## Cu2(PO4)(OH) (copper hydroxyphosphate) [P21/c, monoclinic]
r2SCAN meta-GGA results
square root of the a-axis mean-square displacement of P at 298 K: 0.078 Å
b-axis RMS displacement of P at 298 K: 0.082 Å
root-mean-square displacement of phosphorus along the c axis at 298 K: 0.073 Å
square root of the a-axis mean-square displacement of O at 298 K: 0.109 Å
b-axis RMS displacement of O at 298 K: 0.108 Å
root-mean-square displacement of oxygen along the c axis at 298 K: 0.104 Å

## Mg2ZnWN4 [I-42m, tetragonal]
r2SCAN meta-GGA results
root-mean-square displacement of magnesium along the c axis at 298 K: 0.075 Å
rms thermal displacement of Mg atoms normal to the c axis at 298 K: 0.075 Å
root-mean-square displacement of zinc along the c axis at 298 K: 0.085 Å
rms thermal displacement of Zn atoms normal to the c axis at 298 K: 0.077 Å
root-mean-square displacement of tungsten along the c axis at 298 K: 0.056 Å
rms thermal displacement of W atoms normal to the c axis at 298 K: 0.055 Å